Calculated properties

Calculations on Ca on Sc's site in Sc2Se3 in Fddd with the study of a defect (r2SCAN, against HSE06's band edges) yield a ΔHf of the defect at EF = E_VBM + Eg/2 in its most favorable growth limit of 0.39 eV and a mid-gap defect formation energy minimised over sites and allowed chemical potentials of 0.39 eV.

Calculations on P incorporated on the S sublattice (PS) in orthorhombic Li2 S2 Se2 Si1 Zn1 in Pmn2_1, No. 31 with the study of a defect (r2SCAN, against HSE06's band edges) yield a ΔHf of the defect at EF = E_VBM + Eg/2 in its most favorable growth limit of 1.45 eV.

With the study of a defect (r2SCAN, against HSE06's band edges), we obtain for interstitial N in zinc-blende AlP in F-43m a ΔHf of the defect at EF = E_VBM + Eg/2 in its most favorable growth limit of 3.26 eV and a ΔEf of the interstitial (EF at mid-gap, μ of the pure element) of 1.49 eV.

With the study of a defect (r2SCAN, against HSE06's band edges), we obtain for N incorporated on the O sublattice (NO) in cubic titanium orthosilicate in F-43m, No. 216 a ΔHf of the defect at EF = E_VBM + Eg/2 in its most favorable growth limit of 2.69 eV.

Calculations on an interstitial H atom (H_i) in tetragonal Cu2 Ge1 Mg1 Te4 in I-4, No. 82 with the study of a defect (r2SCAN, against HSE06's band edges) yield a ΔHf of the defect at EF = E_VBM + Eg/2 in its most favorable growth limit of 1.61 eV.

With the study of a defect (r2SCAN, against HSE06's band edges, with one trapped carrier's self-interaction removed), we obtain for Li incorporated on the Mg sublattice (LiMg) in tetragonal La1 Mg1 O1 P1 in P4/nmm, No. 129 a ΔHf of the defect at EF = E_VBM + Eg/2 in its most favorable growth limit of -0.43 eV.

Calculations on Al on Si's site in Mg2SnSiN4 in Pc with the study of a defect (r2SCAN+rVV10, against HSE06's band edges, with one trapped carrier's self-interaction removed) yield a ΔHf of the defect at EF = E_VBM + Eg/2 in its most favorable growth limit of 0.80 eV.

Calculations on Na incorporated on the Cd sublattice (NaCd) in orthorhombic Be1 Cd1 Te2 in Pna2_1, No. 33 with the study of a defect (r2SCAN+rVV10, against HSE06's band edges, with one trapped carrier's self-interaction removed) yield a ΔHf of the defect at EF = E_VBM + Eg/2 in its most favorable growth limit of 0.00 eV.